crystal & space group & functional & result \\
\hline
Cl$_{2}$O$_{3}$SiSr$_{2}$ & #87 & r²SCAN & mean Bader charge (Sr) 1.66 e; mean Bader charge (Si) 3.32 e; mean Bader charge (O) -1.66 e; mean Bader charge (Cl) -0.83 e \\
CrCuSe$_{4}$Sn & #74 & r²SCAN & mean Bader charge (Cu) 0.48 e; mean Bader charge (Cr) 1.27 e; mean Bader charge (Sn) 1.36 e; mean Bader charge (Se) -0.78 e \\
FeGeLa & #129 & r²SCAN & mean Bader charge (La) 1.22 e; mean Bader charge (Fe) 0.04 e; mean Bader charge (Ge) -1.26 e \\
O$_{4}$Tl$_{3}$ & #227 & r²SCAN & mean Bader charge (Tl) 1.42 e; mean Bader charge (O) -1.07 e \\
Pd14PtZn & P4/mmm & r²SCAN & mean Bader charge (Pd) -0.03 e; mean Bader charge (Pt) -0.23 e; mean Bader charge (Zn) 0.60 e \\
AuLa$_{2}$ & #140 & r²SCAN & mean Bader charge (La) 0.83 e; mean Bader charge (Au) -1.67 e \\
Ba$_{7}$Bi$_{3}$O$_{2}$ & #139 & r2SCAN+rVV10 & mean Bader charge (Ba) 1.24 e; mean Bader charge (Bi) -1.89 e; mean Bader charge (O) -1.49 e \\
Ir$_{2}$NiW & #139 & r²SCAN & mean Bader charge (W) 1.25 e; mean Bader charge (Ni) 0.09 e; mean Bader charge (Ir) -0.67 e \\
Pd$_{8}$SSn$_{2}$ & #71 & r²SCAN & mean Bader charge (Pd) -0.16 e; mean Bader charge (Sn) 0.83 e; mean Bader charge (S) -0.38 e \\
Ga5As2PS3 & Pmm2 & r²SCAN & mean Bader charge (Ga) 1.02 e; mean Bader charge (As) -0.77 e; mean Bader charge (P) -0.90 e; mean Bader charge (S) -0.88 e \\
ZrTaB4 & P6/mmm & r²SCAN & mean Bader charge (Zr) 1.58 e; mean Bader charge (Ta) 1.56 e; mean Bader charge (B) -0.79 e \\
Ag$_{6}$Br$_{5}$Cl & #156 & r2SCAN+rVV10 & mean Bader charge (Ag) 0.46 e; mean Bader charge (Br) -0.44 e; mean Bader charge (Cl) -0.56 e \\
Al$_{2}$Cu$_{4}$ScZn & #166 & r²SCAN & mean Bader charge (Sc) 1.53 e; mean Bader charge (Cu) -1.04 e; mean Bader charge (Zn) 0.17 e; mean Bader charge (Al) 1.22 e \\
Ca$_{2}$Ge$_{3}$Ni$_{4}$Si & #115 & r²SCAN & mean Bader charge (Ca) 1.39 e; mean Bader charge (Ni) -0.48 e; mean Bader charge (Ge) -0.31 e; mean Bader charge (Si) 0.05 e \\
Lu$_{2}$O$_{7}$Si$_{2}$ & #14 & r²SCAN & mean Bader charge (Lu) 2.27 e; mean Bader charge (Si) 3.33 e; mean Bader charge (O) -1.60 e \\
Al$_{3}$CaGdO$_{7}$ & #4 & r²SCAN & mean Bader charge (Ca) 1.64 e; mean Bader charge (Gd) 2.23 e; mean Bader charge (Al) 2.55 e; mean Bader charge (O) -1.65 e \\
HO$_{5}$PPt & #2 & r²SCAN & mean Bader charge (Pt) 1.80 e; mean Bader charge (H) 0.65 e; mean Bader charge (P) 3.87 e; mean Bader charge (O) -1.26 e \\
Cr$_{3}$Cu$_{3}$Li$_{4}$O$_{16}$Te$_{2}$ & #1 & r2SCAN+U & mean Bader charge (Li) 0.90 e; mean Bader charge (Cu) 1.24 e; mean Bader charge (Cr) 1.93 e; mean Bader charge (Te) 3.37 e; mean Bader charge (O) -1.24 e \\
AgCuLaSi$_{2}$ & #119 & r²SCAN & mean Bader charge (La) 1.53 e; mean Bader charge (Cu) -0.16 e; mean Bader charge (Ag) -0.48 e; mean Bader charge (Si) -0.44 e \\
C$_{18}$H$_{30}$F$_{2}$O$_{2}$P$_{2}$ & #2 & r2SCAN+rVV10 & mean Bader charge (C) -0.05 e; mean Bader charge (H) 0.06 e; mean Bader charge (P) 1.49 e; mean Bader charge (O) -1.19 e; mean Bader charge (F) -0.69 e \\
Ag$_{3}$Mo$_{2}$O$_{8}$ & #64 & r²SCAN & mean Bader charge (Ag) 0.91 e; mean Bader charge (Mo) 2.67 e; mean Bader charge (O) -1.01 e \\
Al$_{4}$GaRu$_{5}$ & #123 & r²SCAN & mean Bader charge (Ru) -1.76 e; mean Bader charge (Ga) 0.52 e; mean Bader charge (Al) 2.07 e \\
IrNi$_{9}$Zn$_{2}$ & #123 & r²SCAN & mean Bader charge (Ni) -0.01 e; mean Bader charge (Ir) -0.50 e; mean Bader charge (Zn) 0.31 e \\
As$_{2}$Ni$_{2}$Y & #139 & r²SCAN & mean Bader charge (Y) 1.73 e; mean Bader charge (Ni) -0.12 e; mean Bader charge (As) -0.74 e \\
Cl$_{9}$Cs$_{3}$Ge$_{2}$Sn & #164 & r2SCAN+rVV10 & mean Bader charge (Cs) 0.89 e; mean Bader charge (Sn) 1.35 e; mean Bader charge (Ge) 1.17 e; mean Bader charge (Cl) -0.71 e \\
CrNiRhRu & #47 & r²SCAN & mean Bader charge (Cr) 0.91 e; mean Bader charge (Ni) -0.10 e; mean Bader charge (Ru) -0.24 e; mean Bader charge (Rh) -0.57 e \\
La$_{8}$O$_{8}$Po$_{3}$Se & #123 & r²SCAN & mean Bader charge (La) 2.01 e; mean Bader charge (Po) -1.27 e; mean Bader charge (O) -1.36 e; mean Bader charge (Se) -1.40 e \\
Sc5Ag2 & Ibam & r²SCAN & mean Bader charge (Sc) 1.18 e; mean Bader charge (Ag) -2.96 e \\
Ga$_{2}$Pd$_{3}$S$_{2}$ & #166 & r²SCAN & mean Bader charge (Pd) -0.07 e; mean Bader charge (Ga) 0.66 e; mean Bader charge (S) -0.55 e \\
CaGeNi & #12 & r²SCAN & mean Bader charge (Ca) 1.39 e; mean Bader charge (Ni) -0.61 e; mean Bader charge (Ge) -0.78 e \\
Ba$_{2}$Fe$_{6}$O$_{11}$ & #58 & r2SCAN+U & mean Bader charge (Ba) 1.64 e; mean Bader charge (Fe) 1.83 e; mean Bader charge (O) -1.29 e \\
Cl$_{6}$Li$_{2}$Np & #136 & r2SCAN+U & mean Bader charge (Li) 0.92 e; mean Bader charge (Np) 2.38 e; mean Bader charge (Cl) -0.70 e \\